Simulation summary

According to DFT-PBE, CaNiGe (Pnma) has a volume of the unit cell (Z = 4) of 219.0 Å³.

According to DFT-r2SCAN, ZrTa2C3 (C2/m) has a conventional cell volume of 280.1 Å³, a number of formula units Z of 4 and a volume per atom of 11.67 Å³.

At the DFT-r2SCAN level, ScBeSiAs (P4/nmm) shows a volume of the unit cell of 125.4 Å³ and a number of formula units Z of 2.

According to DFT-r2SCAN, Cs₃Ag₂F₇ (I4/mmm) has a unit cell volume of 461.3 Å³ and a number of formula units Z of 2.

According to DFT-r2SCAN, layered perovskite La₂Ti₂O₇ (P2₁) has a cell volume V (Z = 4) of 560.1 Å³ and a volume per atom of 12.73 Å³.

At the SevenNet-0 (machine-learned potential) level, Hf3SnO8 (Fmm2) shows a unit cell volume (Z = 4) of 551.4 Å³.

According to r²SCAN+rVV10, AgCaTeF (P4/nmm) has a conventional cell volume (Z = 2) of 163.5 Å³ and a volume per atom of 20.44 Å³.

According to DFT-r2SCAN, TaNb₂C₂ (R-3m) has a unit cell volume (hexagonal axes) of 193.3 Å³, a number of atoms in the cell of 15 and a volume per atom of 12.89 Å³.

According to DFT-PBEsol, LaRuSi₂ (Cmcm) has a volume of the conventional unit cell of 298.8 Å³, a number of formula units Z of 4 and a volume per atom of 18.68 Å³.

At the DFT-r2SCAN level, KCaSn₂O₆ (Cmmm) shows a volume of the conventional unit cell (20 atoms) of 264.7 Å³.

According to r²SCANh, Mg₃NiO₄ (Cm) has a unit-cell volume of 188.0 Å³ and a number of formula units Z of 2.

At the DFT-r2SCAN level, Mg₄LaZn₃ (P4/mmm) shows a unit cell volume (Z = 1) of 179.5 Å³.

At the PET-OMat-S (machine-learned potential) level, In₂Ga₂N₃As (Pmm2) shows a conventional cell volume of 131.4 Å³ and a number of formula units Z of 1.

At the DFT-PBEsol level, PdPtSbSn (P3m1) shows a unit-cell volume (Z = 1) of 80.36 Å³.

According to DFT-PBEsol, HfTi₂Li₃ (P4/mmm) has a unit cell volume of 97.31 Å³, a number of formula units Z of 1 and a volume per atom of 16.22 Å³.

According to r²SCAN+rVV10, YCuIn2 (I4/mmm) has a unit-cell volume of 336.5 Å³, a number of formula units Z of 4 and a volume per atom of 21.03 Å³.